Computed values

Ba1 Pd2 Sr1 Zn2 in P-3m1 by PET-OMAD-S (machine-learned potential) => cell volume V 145.7 Å³, number of atoms in the cell 6